{"formula": "VHoB₄", "sg": "Pbam, no. 55", "xc": "PBEsol", "plasma energy ħω_p along a [eV]": 1.4, "plasma frequency along the b axis [eV]": 1.6, "plasma energy along the c axis [eV]": 2.2}